Na₃As (space group P6₃cm) was studied in DFT-HSE06, where its calculated electronic band gap equals 0.7 eV.